DFT results

Calculations on ErPdGa$_2$ (Cmcm) with r2SCAN meta-GGA yield a unit-cell volume of 286.7 Å³, a number of atoms in the cell of 16 and a volume per atom of 17.92 Å³.
With SG4, we obtain for Ag$_3$In$_2$GaSe$_6$ (C2/m) a unit-cell volume (Z = 2) of 500.7 Å³.
Calculations on ReSTe (P-6m2) with PBE+D3(BJ) yield a unit-cell volume (Z = 2) of 121.1 Å³.
Calculations on KAg$_4$F$_5$ (I4/m) with r2SCAN+rVV10 yield a unit-cell volume (20 atoms) of 300.0 Å³ and a volume per atom of 15.00 Å³.
With rev-vdW-DF2, we obtain for ZrHfS$_4$ (P3m1) a unit-cell volume of 269.8 Å³ and a number of formula units Z of 2.
Calculations on Zr$_2$Fe$_3$Ni (P$\bar{4}$3m) with r2SCAN meta-GGA yield a unit-cell volume (24 atoms) of 351.4 Å³.
Calculations on monoclinic gallium monotelluride with MACE-MPA-0+D3(BJ) (machine-learned potential) yield a unit-cell volume (Z = 12) of 702.3 Å³ and a volume per atom of 29.26 Å³.
With DFT (PBEsol), we obtain for La$_2$AlInGeSi (Imm2) a unit-cell volume of 284.9 Å³ and a number of atoms in the cell of 12.
With DFT (PBEsol), we obtain for HfV$_2$C$_2$ (Immm) a unit-cell volume (Z = 2) of 118.1 Å³.
Calculations on AgIn$_6$Sn (P$\bar{1}$) with r2SCAN meta-GGA yield a unit-cell volume (8 atoms) of 218.6 Å³ and a volume per atom of 27.33 Å³.
With PET-MAD-S 1.6 (machine-learned potential), we obtain for GeSnC$_3$ (Imm2) a unit-cell volume of 244.1 Å³ and a number of formula units Z of 4.
Calculations on Cs$_2$AuCl$_4$ (Cmmm) with r2SCAN+rVV10 yield a unit-cell volume of 922.6 Å³ and a number of formula units Z of 4.
Calculations on Ti$_2$PtPdGa$_2$ (P$\bar{6}$m2) with DFT (PBEsol) yield a unit-cell volume (6 atoms) of 89.16 Å³ and a volume per atom of 14.86 Å³.
Calculations on Bi$_2$OTe$_2$ (P4/nmm) with PBE+D3(BJ) yield a unit-cell volume (10 atoms) of 277.8 Å³.
With r2SCAN meta-GGA, we obtain for Ag$_5$F (Cm) a unit-cell volume of 197.0 Å³ and a number of atoms in the cell of 12.
With r2SCAN+rVV10, we obtain for Rb$_2$Ba(CO$_3$)$_2$ (R$\bar{3}$m) a unit-cell volume (hexagonal axes, Z = 3) of 555.4 Å³.